DFT results

r²SCAN+rVV10 run on La4IrAsTe2 (P2/m) finished: stiffness matrix element C11 = 113 GPa, stiffness matrix element C12 = 36.7 GPa, stiffness matrix element C13 = 46.6 GPa, stiffness matrix element C22 = 99.0 GPa, stiffness matrix element C23 = 43.0 GPa, stiffness matrix element C33 = 98.0 GPa
DFT-HSE06 run on hexacelsian (barium aluminum silicate) (P-3, No. 147), (10-10) slab, terminated by a half-occupied layer of BaO2, with AlSiO beneath, from the bulk band edges finished: E_vac − E_CBM = 2.13 eV
DFT-PBEsol run on ZrTlLiF6 (P312, No. 149), +3% (0001) biaxial strain, out-of-plane dimension fixed finished: lowest q = 0 optical phonon frequency ν_opt (minus sign if imaginary) = 40.55 cm^-1, mean electronic dielectric constant ε_∞ = 2.310, polarization-averaged long-wavelength refractive index = 1.520, n_e − n_o = 0.018
DFT-r2SCAN run on NiCo2 (Cmcm, No. 63) finished: net magnetization = 1.43 μB/atom